Simulation summary

With DFT (PBEsol), we obtain for Ti2MoAl5 in Pmmm a cell volume V (8 atoms) of 122.7 Å³ and a volume per atom of 15.34 Å³.
With r2SCAN meta-GGA, we obtain for tricopper germanide in Pm-3m a unit-cell volume of 49.59 Å³ and a number of atoms in the cell of 4.
Calculations on TiVO4 in I4_1md with SevenNet-l3i5 (machine-learned potential) yield a unit cell volume of 252.3 Å³ and a number of atoms in the cell of 24.
Calculations on Zr3Re3Si2P in P-62m with r2SCAN meta-GGA yield a cell volume (Z = 1) of 142.1 Å³.
Calculations on CuAg3Al3 in R3 with r2SCAN meta-GGA yield a volume of the conventional unit cell (hexagonal axes) of 325.9 Å³ and a number of atoms in the cell of 21.
Calculations on Al10As2Sb5P3 in Pm with DFT (PBEsol) yield a cell volume V of 500.4 Å³ and a number of formula units Z of 1.
With r2SCAN meta-GGA, we obtain for In2Nb4N3 in P-6m2 a unit cell volume of 127.5 Å³, a number of formula units Z of 1 and a volume per atom of 14.17 Å³.
Calculations on Ti3Mo2Zn in P4/mmm with HSE06 hybrid DFT yield a unit-cell volume of 94.85 Å³, a number of atoms in the cell of 6 and a volume per atom of 15.81 Å³.
With DFT-LDA, we obtain for γ-TiAl in P4/mmm a volume of the unit cell (Z = 1) of 30.71 Å³.
Calculations on CaCN2 in R-3m with optB88-vdW yield a unit cell volume (hexagonal axes) of 175.2 Å³ and a number of formula units Z of 3.
Calculations on MnGa in P213 with r2SCAN meta-GGA yield a cell volume of 115.9 Å³, a number of formula units Z of 4 and a volume per atom of 14.49 Å³.
With MACE-MPA-0 (machine-learned potential), we obtain for Zr5Hg in P4/mmm a unit cell volume (Z = 1) of 136.7 Å³.
Calculations on SrCaPdSi3 in Fmmm with r2SCAN meta-GGA yield a unit cell volume of 1058 Å³ and a number of formula units Z of 8.
Calculations on La3MgGaS7 in P6_3 with HSE06 hybrid DFT yield a conventional cell volume (Z = 2) of 553.7 Å³.
Calculations on 27R-carborundum with DFT (PBEsol) yield a cell volume (hexagonal axes) of 557.8 Å³ and a number of atoms in the cell of 54.
With PET-OMAD-S (machine-learned potential), we obtain for β-Ga2O3 in C2/m a unit cell volume (20 atoms) of 211.5 Å³.